Computed values

CsNaPdSi₂ [P-6m2, hexagonal]; r²SCAN; energy of formation: 0.03 eV/atom